DFT results

Task: estimate the HSEsol result for SrCaScGaO5 (Cm).
Answer: conventional cell volume 476.3 Å³, number of formula units Z 4 and volume per atom 13.23 Å³

Task: estimate the r2SCAN+rVV10 result for AgCuMgSiTe4 (I-4).
Answer: unit cell volume 463.5 Å³, number of atoms in the cell 16 and volume per atom 28.97 Å³